DFT results

r2SCAN meta-GGA predicts that InMo3Te3 [P63/m] has an E_f of -0.3 eV/atom.
PET-OMAD-S (machine-learned potential) predicts that InGa2N2As [Imm2] has an E_f of -0.2 eV/atom.
r2SCAN+rVV10 gives C7H11N3O5 [P21] an E_f of -0.5 eV/atom.
r2SCAN meta-GGA gives Ru4C [P-3m1] an E_f of 0.1 eV/atom.
r2SCAN+rVV10 gives NbWSeS3 [Pm] an E_f of -1.0 eV/atom.
r2SCAN meta-GGA predicts that Y2MgNi4Ge3 [P-4m2] has an E_f of -0.6 eV/atom.
r2SCAN+rVV10 predicts that ScHfZnSn [P4mm] has an E_f of -0.3 eV/atom.
r2SCAN meta-GGA predicts that AlB4P3As2 [R3m] has an E_f of -0.2 eV/atom.
r2SCAN+rVV10 predicts that CaPu3Br8 [R-3m] has an E_f of -1.9 eV/atom.
r2SCAN+U gives NiNpSn2O8 [Cmmm] an E_f of -2.1 eV/atom.
r2SCAN meta-GGA predicts that Li5ReO6 [C2/m] has an E_f of -2.1 eV/atom.
r2SCAN meta-GGA predicts that LiSn3Sb(PO4)6 [R3] has an E_f of -2.2 eV/atom.